DFT results

formula & space group & system & theory & force from third-order IFCs as % of that from second-order IFCs at classical thermal displacements & four-phonon percentage of the total scattering rate of heat-carrying phonons & wave-like tunneling share of κ$_{L}$ in percent \\
\hline
Dy$_{2}$Na$_{2}$B$_{2}$TeO$_{10}$ & P2$_{1}$/c, no. 14 & calculated at 300 K & r²SCAN & 14 & 10 & 11 \\
Mg$_{2}$BN$_{2}$Cl & Pbca, no. 61 & calculated at 300 K & r²SCAN & 15 & 20 & 22 \\